DFT results

PBE+D3(BJ) run on HgCuS₂ (space group #187) finished: cell volume V = 254.2 Å³, number of formula units Z = 3
r2SCAN+rVV10 run on HgSr₂P₂ (space group #36) finished: conventional cell volume (20 atoms) = 531.4 Å³
GGA-PBEsol run on hexagonal WC (space group #187) finished: unit cell volume = 20.55 Å³, number of atoms in the cell = 2
GGA-PBE run on WC-type NbN finished: unit-cell volume = 21.86 Å³, number of atoms in the cell = 2